Calculated properties

Q: What does GGA-PBEsol give for rhombohedral CdCN2 in R-3m?
A: The frequency of the lowest Γ-point optical mode (negative values denote imaginary frequencies) is 192.9 cm-1 and the basal-plane (⊥ c) lattice thermal conductivity at T = 300 K is 5.395 W/m·K.